With r2SCAN meta-GGA, we obtain for Pd$_{7}$Ga$_{3}$ (C2/m) a mass per unit volume of 10.80 g cm⁻³, an energy relative to the most stable decomposition products of 1 meV/atom, a cohesion energy of 4.30 eV/atom and a D(E$_{F}$) of 0.28 per eV per atom. With r2SCAN+rVV10, we obtain for CaLaSeS (R3m) a σ$_{abs}$/V for a small spherical nanoparticle in water at λ = 400–700 nm of 11 μm²/μm³ and a σ$_{abs}$/V for a small spherical nanoparticle in water at λ = 700–1350 nm of 29 μm²/μm³. Calculations on CaPb$_{2}$RuO$_{6}$ (R-3) with HSE06 hybrid DFT yield a calculated energy gap for one spin direction of 1.21 eV. Calculations on BP$_{4}$O$_{7}$N$_{3}$ (Cc) with GW (G₀W₀@r2SCAN) yield a calculated band gap of 8.8 eV. Calculations on La$_{2}$Pd$_{4}$InAl$_{3}$ (P-4m2) with r2SCAN meta-GGA yield a reflectivity (450 nm) of 45 %, a reflectivity (550 nm) of 61 %, a reflectivity (633 nm) of 67 % and a reflectivity (650 nm) of 69 %. With r2SCAN+rVV10 shifted to the HSE06 gap, we obtain for C$_{8}$H$_{7}$BF$_{3}$K (Pca2$_{1}$) a refractive index at 589 nm for light polarized along a of 1.62, a refractive index at 589 nm for light polarized along b of 1.91 and a refractive index along the c axis at 589 nm of 1.59. With r2SCAN+rVV10, we obtain for Sr$_{4}$BiSbO (Cmcm) (remark: without LO-TO splitting) a highest-frequency Γ mode without LO–TO splitting of 384 cm^-1. Calculations on the (010) surface of CsCdZn3Ga3Al2Te3Se9 (P1) with r2SCAN+rVV10 yield an E$_{surf}$ of 0.5 J m⁻². With r2SCAN+rVV10 with HSE06 band edges, we obtain for O at the Sb position (OSb) in Ba$_{2}$MgBiSb (Cmc2$_{1}$) (at the allowed chemical potentials that minimize its formation energy) a formation energy at the VBM for charge state +1 of 1.88 eV. Calculations on a (11-20) slab of PF$_{5}$ (P6$_{3}$/mmc) with r2SCAN+rVV10 yield an E$_{surf}$ of 0.1 J m⁻². Calculations on Mn$_{2}$Pd$_{3}$Sn (C2/m) with r2SCAN meta-GGA yield a max. atomic-sphere spin moment m$_{s}$ of 4.19 μB. With r2SCAN, at 300 K, we obtain for Ga$_{2}$Se$_{5}$ (C2/c) an electron density-of-states effective mass of 1.47 m_0 and a density of states effective mass of holes m$_{dh}$ of 1.55 m_0. With r2SCAN meta-GGA, we obtain for the (11-21) surface of ErPdHg (P-62m) an E$_{surf}$ of 1.0 J m⁻². Calculations on Al4PAs3 (Pmm2) with GFN1-xTB (tight binding) yield an elastic-constant Debye temperature T$_{D}$ of 352.8 K. Calculations on free holes in LiDyO$_{2}$ (Pnma) with HSE06 hybrid DFT yield a largest ratio of power factor to scattering time at 300 K of 29 ×10¹⁰ W/(m K² s), a largest ratio of power factor to scattering time at 600 K of 41 ×10¹⁰ W/(m K² s) and a largest ratio of power factor to scattering time at 900 K of 44 ×10¹⁰ W/(m K² s). Calculations on HfRhGa$_{2}$ (Cmcm) with r2SCAN meta-GGA yield a width of the hyperbolic region of 0.00 eV and an interband ε$_{2}$ averaged over 800–2500 nm of 25.